Simulation summary

According to r2SCAN+rVV10, Zr₃In₂N₂ (P3̄m1, no. 164) has a conventional cell volume of 115.4 Å³ and a number of atoms in the cell of 7.

At the MACE-MPA-0 (machine-learned potential) level, Hf₂FeCo₆ (C2/m, no. 12) shows a conventional cell volume (18 atoms) of 234.7 Å³.

At the HSE06 level, InGa₂AlSb₄ (I4̄, no. 82) shows a conventional cell volume of 487.2 Å³ and a number of formula units Z of 2.

According to PBEsol, In2GaSbAs4 (I-42m) has a conventional cell volume (Z = 2) of 446.7 Å³ and a volume per atom of 27.92 Å³.

According to PBEsol, InB2N3 (Cmc21) has a conventional cell volume (Z = 4) of 198.6 Å³.

According to r2SCAN+rVV10, CdInCl3 (Pnma) has a conventional cell volume (Z = 4) of 514.4 Å³ and a volume per atom of 25.72 Å³.

According to HSEsol, tetragonal Heusler Rh₂FeSn has a conventional cell volume (8 atoms) of 116.2 Å³.

At the r2SCAN level, Cd₅MgS₃Te₃ (Cm, no. 8) shows a conventional cell volume of 709.5 Å³ and a number of atoms in the cell of 24.